formula	symmetry	system	functional	paramagnet's gap by DMFT [eV]	mass enhancement by DMFT	electronic heat capacity coefficient γ by DMFT, per formula unit [mJ/(mol K²)]	paramagnet's largest lasting local moment along one axis by DMFT [μB]	largest instantaneous local moment along one axis by DMFT [μB]
Mn2Al3Si2	I4/mmm	double counting: fixed, bands: pbesol, kelvin: 600	PBEsol+DMFT at 600 K with a fixed double counting, paramagnetic	0.0	1.27	7.4	0.20	1.80